First-principles data

Q: What does PBEsol on HSE06 bands + SOC give for ScInN2 [R3m]?
A: The hole mobility at 300 K (in the basal plane) is 35.52 cm²/(V s), the hole mobility at 300 K (along c) is 4.718 cm²/(V s), the hole mobility at 300 K (in the strained plane, on average) is 35.52 cm²/(V s) and the hole mobility at 300 K (normal to the strained plane) is 4.718 cm²/(V s).

Q: What does r2SCAN+U give for Ba2 Ni1 O6 Rh1 [Fm-3m]?
A: The density is 6.84 g/cm³ and the energy above competing phases is 19 meV/atom.